Simulation summary

Within r²SCAN, CoSb2-type iridium pernitride (IrN2) is found to have a S_vib at 50 K of 1.2 J/(mol K), a S_vib at 100 K of 6.9 J/(mol K), a S_vib at 200 K of 21.6 J/(mol K), a S_vib at 298 K of 36.6 J/(mol K), a S_vib at 600 K of 75.3 J/(mol K) and a S_vib at 1000 K of 110.1 J/(mol K). Within r²SCAN, Ca2AgIn in Fm-3m, cubic is found to have a distance to the convex hull of 30 meV per atom, a cohesive energy Ec of 2.77 eV/atom, a DOS at the Fermi level of 0.59 per eV per atom, a bare electronic specific heat coefficient γ of 5.60 mJ/(mol K²) and a density of 4.70 g/cc. AuSn with 1 of 10 Au atoms replaced by Pt was studied in r²SCAN, where its relative formation volume equals 1.10 %, its formation enthalpy equals -0.2367 eV/atom and its energy relative to competing phases equals 0.0037 eV/atom. HfO2 in P42/nmc was studied in PBEsol, where its third-law entropy at 298.15 K equals 60.78 J/(mol K). Experiment gives HfO2 (phase not stated) a standard entropy of 59.3 J/(mol K) (298 K). Y3Au3Zn8 in C2/m was studied in r²SCAN, where its distance to the convex hull equals 4 meV per atom, its cohesive energy Ec equals 2.99 eV/atom, its DOS at the Fermi level equals 0.46 per eV per atom, its bare electronic specific heat coefficient γ equals 15.1 mJ/(mol K²), its density equals 9.05 g/cc and its heat of formation with spin-orbit effects included equals -0.549 eV/atom. Ba2CuAu6Ge in R-3m, rhombohedral was studied in r²SCAN, where its distance to the convex hull equals 66 meV per atom, its cohesive energy Ec equals 3.72 eV/atom, its DOS at the Fermi level equals 0.42 per eV per atom, its bare electronic specific heat coefficient γ equals 9.9 mJ/(mol K²), its density equals 10.97 g/cc and its heat of formation with spin-orbit effects included equals -0.479 eV/atom. Sc3Pt2In3 in P-62m, hexagonal was studied in r²SCAN, where its distance to the convex hull equals 0.0 meV per atom, its cohesive energy Ec equals 4.79 eV/atom, its DOS at the Fermi level equals 0.56 per eV per atom, its bare electronic specific heat coefficient γ equals 10.48 mJ/(mol K²), its density equals 8.92 g/cc and its heat of formation with spin-orbit effects included equals -0.953 eV/atom. Within r2SCAN, quasi-harmonic to first order, at constant pressure, with the electrons' part, if any, Y2Ni2Al in Immm, orthorhombic is found to have a CP (r²SCAN, T = 300 K) of 123.0 J/(mol K). EuMg2Bi2 in P-3m1, trigonal was studied in r2SCAN+rVV10, where its S_vib at 50 K equals 39.5 J/(mol K), its S_vib at 100 K equals 92.0 J/(mol K), its S_vib at 200 K equals 165.0 J/(mol K), its S_vib at 298 K equals 211.5 J/(mol K), its S_vib at 600 K equals 297.0 J/(mol K) and its S_vib at 1000 K equals 360.0 J/(mol K). Within r²SCAN, Cr3FeRh4 in I4/mmm, tetragonal is found to have a cohesive energy Ec of 4.78 eV/atom, a DOS at the Fermi level of 0.94 per eV per atom, a bare electronic specific heat coefficient γ of 17.84 mJ/(mol K²) and a density of 9.65 g/cc. Within r²SCAN, Sc3MgZn in Cmcm, orthorhombic is found to have a distance to the convex hull of 57 meV per atom, a cohesive energy Ec of 3.19 eV/atom, a DOS at the Fermi level of 0.78 per eV per atom, a bare electronic specific heat coefficient γ of 9.20 mJ/(mol K²) and a density of 3.46 g/cc. Ba4SrS5 in Immm was studied in r2SCAN+rVV10, where its S_vib at 50 K equals 48 J/(mol K), its S_vib at 100 K equals 144 J/(mol K), its S_vib at 200 K equals 287 J/(mol K), its S_vib at 298 K equals 381 J/(mol K), its S_vib at 600 K equals 551 J/(mol K) and its S_vib at 1000 K equals 678 J/(mol K). TiNbO4 in I-4m2 (+2% uniaxial strain along [001]) was studied in PBEsol+DMFT, where its linear specific heat coefficient γ equals 106.02 mJ/(mol K²). Within r²SCAN, Y2Rh6P in Fm-3m, cubic is found to have a distance to the convex hull of 0.0 meV per atom, a cohesive energy Ec of 5.80 eV/atom, a DOS at the Fermi level of 0.87 per eV per atom, a bare electronic specific heat coefficient γ of 18.54 mJ/(mol K²) and a density of 9.41 g/cc. Within PBEsol, HfAuIn in F-43m, cubic is found to have a wavenumber of the lowest-lying optical phonon at the Brillouin zone centre (negative if imaginary) of 139.1 cm-1, an average linear thermal expansion coefficient at 300 K of 8.141 ×10⁻⁶ K⁻¹, a Grüneisen parameter at 300 K of 1.684, a heat capacity at constant pressure (300 K) of 73.32 J/(mol K) and a third-law entropy at 298.15 K of 118.71 J/(mol K). Within r2SCAN+rVV10, harmonic, at constant volume, Sb2Se2S in R-3m (element: Sb) is found to have a harmonic heat capacity CV at 298 K (r2SCAN) of 121.0 J/(mol K).